{"compound": "zinc diselenite (ZnSe2O5)", "space_group": "Pbcn", "system": "O_i center", "method": "r2SCAN with HSE06 band edges", "remark": "further charges may be stable", "(0/−) acceptor level above the valence band [eV]": 2.05, "(0/−) acceptor level below the conduction band [eV]": 2.35, "(−/2−) double acceptor level above the valence band [eV]": 2.07, "(−/2−) double acceptor level below the conduction band [eV]": 2.34}
{"compound": "Be4Te3Se", "space_group": "P-4m2", "system": "Li_Be center, site 2g at 0 0.5 0.61", "method": "HSE", "(0/−) acceptor level above the valence band [eV]": 0.10, "(0/−) acceptor level below the conduction band [eV]": 2.53}